PBE+rVV10L gives rock-salt titanium mononitride a unit cell volume of 76.37 Å³, a number of formula units Z of 4 and a volume per atom of 9.546 Å³.
r2SCAN+rVV10 predicts that O₅Sr₃Zr (I4/mcm) has a cell volume V of 571.7 Å³ and a number of formula units Z of 4.